Computed values

Ag6MgF12 (space group R-3) was studied in DFT-r2SCAN, where its mean phonon frequency (Ag) equals 120 cm-1, its mean phonon frequency (Mg) equals 329 cm-1 and its mean phonon frequency (F) equals 226 cm-1.
CsK2PdF5 (space group P4/mbm) was studied in DFT-r2SCAN, where its mean phonon frequency (Cs) equals 63 cm-1, its mean phonon frequency (K) equals 134 cm-1, its mean phonon frequency (Pd) equals 190 cm-1 and its mean phonon frequency (F) equals 247 cm-1.
Sr2MnHfO6 (space group C2/m) was studied in r²SCAN+U, where its mean phonon frequency (Sr) equals 130 cm-1, its mean phonon frequency (Mn) equals 351 cm-1, its mean phonon frequency (Hf) equals 172 cm-1 and its mean phonon frequency (O) equals 412 cm-1.
Within DFT-r2SCAN, Ba2Mn2OSe2F2 (space group I4/mmm) is found to have a mean phonon frequency (Ba) of 102 cm-1, a mean phonon frequency (Mn) of 142 cm-1, a mean phonon frequency (O) of 307 cm-1, a mean phonon frequency (Se) of 124 cm-1 and a mean phonon frequency (F) of 232 cm-1.